Calculated properties

SCAN+rVV10 run on Au2Al [Cmmm] finished: DOS near EF (about ±0.2 eV) = 0.195 states/eV per atom
r2SCAN+SOC run on ScIrGa [Pnma, No. 62], (001) face, film thickness 15.0 Å finished: DOS near EF (about ±0.2 eV) = 0.530 states/eV per atom